DFT results

Calculations on monoclinic CsInSb (space group C2/m) with hybrid DFT (HSE06) yield a calculated least direct gap of 0.81 eV and a calculated band gap with spin-orbit coupling of 0.49 eV.

With hybrid DFT (HSE06), we obtain for monoclinic F8GeZn2 (space group C2/m) a calculated band gap of 6.38 eV.

Calculations on monoclinic As4HfSc2Zr (space group P2/m) with DFT (r2SCAN) yield a shear modulus of 67.9 GPa, a Young's modulus of 169 GPa, a Poisson ratio of 0.24, a density of 6.78 g/cm³, a hydrostatic bulk modulus of 109 GPa and a universal anisotropy index of 0.84.

Calculations on C15H11N3O3 (space group Cc) with r2SCAN+rVV10 yield an energy above hull of 355 meV/atom, a cohesive energy of 5.18 eV/atom and a density of 1.52 g/cm³.

With r2SCAN+rVV10, we obtain for P4/mmm TiAl(110) on Fm-3m AgBr(100) (remark: this method failed a lab check: work of separation) a work of separation of 1.57 J/m².

With r2SCAN+U+rVV10, we obtain for orthorhombic thallium manganese trichloride (space group Pnma) a shear modulus of 13.3 GPa, a Young's modulus of 34.8 GPa, a Poisson ratio of 0.31, a density of 4.93 g/cm³, a hydrostatic bulk modulus of 30.2 GPa and a universal anisotropy index of 0.58. In the lab, TlMnCl3 (phase not stated) shows a density of 4.856 g/cm³ (298 K, from lattice constants).

With HISS, we obtain for monoclinic AlPd2 (space group C2/m) a volume of 14.4 Å³ per atom.

Calculations on trigonal H6K2LiMn (space group P-3m1) with DFT-PBEsol yield a shear modulus (Hill average) of 10.75 GPa, a Young's modulus (Hill average) of 26.77 GPa, an elastic constant C11 of 39.49 GPa, an elastic constant C12 of 12.17 GPa, an elastic constant C13 of -2.28 GPa and an elastic constant C33 of 63.66 GPa.

With r2SCAN with HSE06 band edges, we obtain for a substitutional vanadium impurity at the Ga site in chalcopyrite AlAs2Ga a transition level above valence band (0/-1) of 1.67 eV and a transition level below conduction band (0/-1) of 0.41 eV.

With r2SCAN+rVV10, we obtain for botallackite (dicopper chloride trihydroxide) (for T = 300 K) a lattice thermal conductivity of 4.7 W/(m K), an isotopically pure lattice thermal conductivity of 4.8 W/(m K), a lattice thermal conductivity in 100 nm grains of 3.5 W/(m K), a lattice thermal diffusivity of 1.9 mm²/s and an isochoric heat capacity of 2.43 MJ/(m³ K).

Calculations on monoclinic C4H9NO (space group P21/c) with r2SCAN+rVV10 yield an elastic constant (C44) of 6.6 GPa, an elastic constant (C55) of 9.0 GPa, an elastic constant (C66) of 11.2 GPa, an elastic constant (C15) of -3.4 GPa, an elastic constant (C25) of 0.6 GPa and an elastic constant (C35) of -10.1 GPa.

With DFT (r2SCAN), we obtain for tetragonal CaCu2O2 (space group I41/amd) a volume of 13.1 Å³ per atom.

With DFT (r2SCAN), we obtain for rhombohedral Al4Ir2RhTi (space group R-3m) a mean Bader charge (Ti) of 1.07 e, a mean Bader charge (Rh) of -1.79 e, a mean Bader charge (Ir) of -3.60 e and a mean Bader charge (Al) of 1.98 e.

Calculations on triclinic S3Se3VZr2 (space group P1) with PBEsol+SOC yield a density of states within about 0.4 eV of the Fermi level of 0.445 states/eV per atom, a largest spin moment on one atom of 1.115 μB and a largest orbital moment on one atom, in size of 0.029 μB.

Calculations on kagome-staircase nickel orthovanadate with r2SCAN+U yield a nearest neighbours (V–O) of 1.70 Å and a nearest neighbours (Ni–O) of 2.01 Å.

Calculations on Sc2Ti4O11 (space group C2/m) with MACE-MPA-0 (machine-learned potential) yield a bulk modulus of 142 GPa.

Calculations on P63/mmc BN(0001) on F-43m NbRuSb(110) with r2SCAN+rVV10 yield a work of separation of 0.53 J/m², a shortest distance across of 2.39 Å and an interface dipole of -0.71 eV.

Calculations on the (210) surface of TbZn (space group Pm-3m) with DFT-PBEsol yield a surface energy of 1.32 J/m².

With DFT (r2SCAN), we obtain for rhombohedral Ir2RuY4 (space group R-3m) a reflectance (450 nm) of 40 %, a reflectance (550 nm) of 45 %, a reflectance (633 nm) of 52 % and a reflectance (650 nm) of 54 %.

Calculations on tetragonal Cu2F8Y (space group I422) with DFT (r2SCAN) yield a magnetic moment of 0.09 μB per atom.

Calculations on rhombohedral diantimony triselenide (space group R-3c) with r2SCAN+rVV10 (remark: has imaginary modes) yield a most imaginary phonon frequency of -43 cm-1.

With DFT (r2SCAN), we obtain for Mg4NiBi (space group Immm) a volume of 21.6 Å³ per atom.

Calculations on Vac_Ta-mediated Zn_Ta diffusion in rock salt tantalum(IV) carbide with DFT (r2SCAN) (remark: The lowest form has the vacancy as far from the guest as the definition allows, so they may repel, and be kept together only by the definition) yield a migration barrier (in all three dimensions) of 4.64 eV and a top of the highest hop in which the guest moves of 0.72 eV.

Calculations on CaYPd4Al2 (space group P-6m2) with DFT (r2SCAN) yield a nearest neighbours (Pd–Al) of 2.58 Å, a nearest neighbours (Y–Pd) of 2.95 Å and a nearest neighbours (Ca–Pd) of 3.05 Å.

Calculations on monoclinic O8ScSe2V (space group P21/c) with r2SCAN shifted to the HSE06 gap yield an onset of direct absorption at 1 per μm of 4.08 eV, a calculated onset above band gap of 0.13 eV, an onset of direct absorption at 10 per μm of 4.29 eV, a direct absorption at 589 nm of 0.00 per μm and an efficiency of an ideal solar cell 0.5 μm thick by direct absorption of 0.0 %.

Calculations on schafarzikite (FeO4Sb2) with r2SCAN+U yield a calculated least direct gap of 1.60 eV.

Calculations on tetragonal NiPd6Rh (space group P4/mmm) with DFT (r2SCAN) yield a field gradient Vzz (Ni) of -9.47 ×10²¹ V/m², a field gradient's asymmetry (Ni) of 0.00, a quadrupole coupling size (Ni) of 37.1 MHz, a highest NQR line (Ni) of 18.5 MHz, a field gradient Vzz (Rh) of -1.40 ×10²¹ V/m² and a field gradient's asymmetry (Rh) of 0.00.

Calculations on Ru diffusing interstitially in zinc blende gallium monophosphide (neutral charge state, unpaired electrons: 2) with RPA+ on r2SCAN's orbitals yield a migration barrier (in all three dimensions) of 0.93 eV.

Calculations on the 3R delafossite CuO2Y(11-20) surface (outermost layer CuO2Y, subsurface CuO2Y, from the bulk band edges) with hybrid DFT (HSE06) yield a surface ionization energy of 4.75 eV.

Calculations on rhombohedral Ir3K4RhS8 (space group R-3m) with DFT (r2SCAN) yield a formation energy of -0.89 eV per atom.

With r2SCAN+rVV10 with HSE06 band edges, we obtain for Cl vacancy in C4H2Cl2N4O2 (space group C2/c) (site 8f at 0.16 0.24 0.36) (remark: further charges may be stable) a transition level above valence band (+1/0) of 0.51 eV and a transition level below conduction band (+1/0) of 2.99 eV.

With DFT (r2SCAN), we obtain for orthorhombic CrSn3V12 (space group Pmmm) an elastic constant (C44) of 60.7 GPa, an elastic constant (C55) of 46.3 GPa and an elastic constant (C66) of 60.7 GPa.